| Crystal | Space group | Theory | Remark | Net magnetic moment [μB/formula unit] |
|---|---|---|---|---|
| triclinic ScHf(CN2)2N | P1, No. 1 | r2SCAN+rVV10 | - | 0.00 |
| Ti7Ru4Cu4 | I4/mmm | r2SCAN | - | 0.00 |
| orthorhombic DyIrAl2 intermetallic | Cmcm, No. 63 | HSE06 | not the ground state | 5.40 |
| tetragonal Mn2Ni intermetallic | I4/mmm, No. 139 | r2SCAN | - | 0.00 |
| orthorhombic Hf4BeN2 (hafnium beryllium nitride) | Cmcm, No. 63 | r2SCAN | - | 0.00 |
| trigonal Sm2CN2O2 | P-3m1, No. 164 | HSE12s | other calculations of this phase find no net moment | 10.00 |
| tetragonal Cu4Ga3AlTe8 (copper gallium aluminum telluride) | P-4m2, No. 115 | r2SCAN+rVV10 | - | 0.00 |
| tetragonal CeRuAsO | P4/nmm, No. 129 | HSE06 | - | 1.06 |
| MnFe3Pt2Pd2 | Pmmm | r2SCAN+rVV10 | another spin order may be lower | 14.88 |
| CoICl | P3m1 | r2SCAN+U+rVV10 | - | 0.00 |
| triclinic Ga8Ti7WO28 (gallium titanium tungsten oxide) | P1, No. 1 | HSE06 | the magnetic order is undecided | 2.00 |
| monoclinic Li5V4O9 (lithium vanadium oxide) | Cm, No. 8 | r2SCAN+U | - | 1.00 |
| monoclinic W3TcAs8 (tungsten technetium arsenide) | C2/m, No. 12 | r2SCAN | the magnetic order is undecided | 0.00 |
| cubic CaLu2O4 (calcium lutetium oxide) | Fd-3m, No. 227 | r2SCAN | - | 0.00 |
| tetragonal Ag2HgSiSe4 | I-42m, No. 121 | HSE06+D3 | - | 0.00 |
| FeNi5 | P-6m2 | HSE06 | another spin order may be lower | 7.07 |
| orthorhombic In2CuMnS4 (indium copper manganese sulfide) | Pmm2, No. 25 | OFR2 | another spin order may be lower | 4.29 |
| Gd3GaO6 | R3 | PBEsol | another spin order may be lower | 21.0 |
| cubic Ba3BiAs3 (barium bismuth arsenide) | P2_13, No. 198 | r2SCAN+rVV10 | - | 0.00 |
| Ba2MgGe2 | P4/mbm | r2SCAN+rVV10 | - | 0.42 |
| rhombohedral Zn4HfN4 (zinc hafnium nitride) | R-3m, No. 166 | r2SCAN | - | 0.00 |
| MnAl3 | Pnma | r2SCAN | - | 0.00 |
| orthorhombic KLaSnH (potassium lanthanum tin hydride) | Cmcm, No. 63 | r2SCAN | - | 0.00 |
| orthorhombic Mn3Fe3Ga2 intermetallic | Pmmm, No. 47 | r2SCAN | other calculations of this phase find no net moment | 15.67 |